Crystal; Space group; Case; Theory; Surface energy [J/m²]
NiGa4; #139; (101)-oriented surface, no spin; r2SCAN; 0.87